Calculated properties

compound & symmetry & theory & result \\
\hline
NbRh3 & Pm-3m & rev-vdW-DF2 & volume of the unit cell 58.04 Å³; number of atoms in the cell 4; volume per atom 14.51 Å³ \\
HfMoN$_2$ & P$\bar{6}$m2 & AM05 & volume of the unit cell (Z = 1) 42.78 Å³ \\
LiNiO6I & P312 & SevenNet-l3i5 (machine-learned potential) & volume of the unit cell 104.0 Å³; number of formula units Z 1 \\
HfTaC2 & Cm & PET-OMAD-S (machine-learned potential) & volume of the unit cell 276.1 Å³; number of formula units Z 6 \\